First-principles data

r2SCAN+U+rVV10 gives Tl5FeCl8 (No. 216) an average Bader volume of Tl of 33.7 Å³, an average Bader volume of Fe of 11.3 Å³ and an average Bader volume of Cl of 35.2 Å³.

DFT-r2SCAN predicts that CaCeCu2Ge2 (No. 164) has an average Bader volume of Ca of 14.0 Å³, an average Bader volume of Ce of 20.2 Å³, an average Bader volume of Cu of 18.0 Å³ and an average Bader volume of Ge of 25.4 Å³.

DFT-r2SCAN gives Ti8IrPd3 (No. 123) an average Bader volume of Ir of 22.7 Å³ and an average Bader volume of Pd of 21.4 Å³.

DFT-r2SCAN predicts that Zr2V3Fe (No. 166) has an average Bader volume of Zr of 15.7 Å³, an average Bader volume of V of 15.4 Å³ and an average Bader volume of Fe of 19.2 Å³.

DFT-r2SCAN predicts that Ca2PdPt3Sn4 (No. 115) has an average Bader volume of Ca of 15.0 Å³, an average Bader volume of Pd of 22.5 Å³, an average Bader volume of Pt of 28.2 Å³ and an average Bader volume of Sn of 21.5 Å³.

r2SCAN+U predicts that RaMn(CO3)F2 (No. 176) has an average Bader volume of Ra of 26.2 Å³, an average Bader volume of Mn of 10.2 Å³, an average Bader volume of C of 2.9 Å³, an average Bader volume of O of 13.3 Å³ and an average Bader volume of F of 14.6 Å³.

r2SCAN+rVV10 gives C10H12Cl2CuN4O2 (No. 2) an average Bader volume of Cu of 10.9 Å³, an average Bader volume of C of 8.7 Å³, an average Bader volume of O of 13.2 Å³, an average Bader volume of N of 13.5 Å³, an average Bader volume of H of 5.7 Å³ and an average Bader volume of Cl of 29.4 Å³.

DFT-r2SCAN gives MgHfAs2 (No. 166) an average Bader volume of Mg of 6.1 Å³, an average Bader volume of Hf of 14.0 Å³ and an average Bader volume of As of 31.0 Å³.

r2SCAN+rVV10 gives SrAg2GeSe4 (No. 23) an average Bader volume of Ag of 21.6 Å³, an average Bader volume of Sr of 20.2 Å³, an average Bader volume of Ge of 14.8 Å³ and an average Bader volume of Se of 30.7 Å³.

DFT-r2SCAN predicts that KAlP2S7 (C2) has an average Bader volume of K of 23.3 Å³, an average Bader volume of Al of 4.7 Å³, an average Bader volume of P of 10.3 Å³ and an average Bader volume of S of 30.4 Å³.

r2SCAN+U gives La2CoScO6 (No. 225) an average Bader volume of La of 17.9 Å³, an average Bader volume of Co of 6.7 Å³, an average Bader volume of Sc of 7.4 Å³ and an average Bader volume of O of 11.5 Å³.

DFT-r2SCAN predicts that CuRhS2 (P21/m) has an average Bader volume of Cu of 18.8 Å³, an average Bader volume of Rh of 14.0 Å³ and an average Bader volume of S of 19.7 Å³.

r2SCAN+rVV10 gives InSn3I8 (No. 166) an average Bader volume of In of 23.0 Å³, an average Bader volume of Sn of 25.0 Å³ and an average Bader volume of I of 47.7 Å³.

DFT-r2SCAN gives Na3MnV2Se6 (No. 12) an average Bader volume of Na of 9.3 Å³, an average Bader volume of Mn of 11.1 Å³, an average Bader volume of V of 11.1 Å³ and an average Bader volume of Se of 31.8 Å³.

DFT-r2SCAN gives FrRb5F6 (No. 12) an average Bader volume of Fr of 38.7 Å³, an average Bader volume of Rb of 26.6 Å³ and an average Bader volume of F of 18.4 Å³.

DFT-r2SCAN gives CaZn8 (No. 139) an average Bader volume of Ca of 12.8 Å³ and an average Bader volume of Zn of 16.7 Å³.

DFT-r2SCAN gives Sr12Ag6Al (No. 204) an average Bader volume of Sr of 27.8 Å³, an average Bader volume of Ag of 45.0 Å³ and an average Bader volume of Al of 77.1 Å³.

r2SCAN+rVV10 gives TaSe2 (No. 2) an average Bader volume of Ta of 13.5 Å³ and an average Bader volume of Se of 26.6 Å³.

DFT-r2SCAN predicts that Zr4Ga2Al9Si (No. 47) has an average Bader volume of Zr of 15.9 Å³, an average Bader volume of Ga of 19.2 Å³, an average Bader volume of Al of 16.5 Å³ and an average Bader volume of Si of 22.0 Å³.

r2SCAN+rVV10 predicts that MnSiTe3 (R-3) has an average Bader volume of Mn of 13.6 Å³, an average Bader volume of Si of 16.1 Å³ and an average Bader volume of Te of 36.9 Å³.

DFT-r2SCAN predicts that Mn4InGaC2 (No. 187) has an average Bader volume of Mn of 10.1 Å³, an average Bader volume of In of 19.8 Å³, an average Bader volume of Ga of 16.9 Å³ and an average Bader volume of C of 9.8 Å³.

r2SCAN+rVV10 predicts that C32H36N2 (No. 2) has an average Bader volume of C of 9.9 Å³, an average Bader volume of H of 6.8 Å³ and an average Bader volume of N of 10.9 Å³.

DFT-r2SCAN predicts that Pd3As2 (No. 72) has an average Bader volume of Pd of 16.5 Å³ and an average Bader volume of As of 17.1 Å³.

DFT-r2SCAN gives SrSn2F6 (C2/c) an average Bader volume of Sr of 17.4 Å³, an average Bader volume of Sn of 23.6 Å³ and an average Bader volume of F of 14.3 Å³.

DFT-r2SCAN gives Hf4CoN2 (No. 63) an average Bader volume of Hf of 13.9 Å³, an average Bader volume of Co of 20.8 Å³ and an average Bader volume of N of 12.2 Å³.

DFT-r2SCAN gives AgF (No. 11) an average Bader volume of Ag of 16.9 Å³ and an average Bader volume of F of 11.8 Å³.

DFT-r2SCAN gives Hf2Co2Ag (P4/mbm) an average Bader volume of Hf of 14.0 Å³, an average Bader volume of Co of 16.3 Å³ and an average Bader volume of Ag of 20.5 Å³.

r2SCAN+rVV10 gives C22H14Br2F4N6O2Zn (No. 5) an average Bader volume of Zn of 12.7 Å³, an average Bader volume of C of 9.1 Å³, an average Bader volume of O of 18.9 Å³, an average Bader volume of N of 14.7 Å³, an average Bader volume of H of 5.7 Å³ and an average Bader volume of Br of 37.7 Å³.

DFT-r2SCAN gives Zr5NiSn3 (No. 193) an average Bader volume of Zr of 16.5 Å³, an average Bader volume of Ni of 18.7 Å³ and an average Bader volume of Sn of 29.4 Å³.

DFT-r2SCAN gives Sc2MgN (No. 63) an average Bader volume of Sc of 13.3 Å³, an average Bader volume of Mg of 26.6 Å³ and an average Bader volume of N of 15.2 Å³.

DFT-r2SCAN predicts that LaNi4In (Cmmm) has an average Bader volume of La of 20.5 Å³, an average Bader volume of Ni of 14.0 Å³ and an average Bader volume of In of 18.5 Å³.

r2SCAN+U gives denningite-type CuMnTe4O10 an average Bader volume of Cu of 9.7 Å³, an average Bader volume of Mn of 9.7 Å³, an average Bader volume of Te of 21.1 Å³ and an average Bader volume of O of 13.9 Å³.